DFT results

Crystal, Space group, Theory, Cell volume [Å³], Number of formula units Z
MgGa₂Te₄, I-4, r²SCAN+rVV10, 446.5, 2